At the PBEsol level, monoclinic ordered Hf0.5Zr0.5Mo0.5W0.5O4 (P2) shows a unit-cell volume of 159.7 Å³ and a number of atoms in the cell of 12.
At the PBEsol level, CSi3 (Cmme) shows a volume of the conventional unit cell of 259.9 Å³ and a number of formula units Z of 4.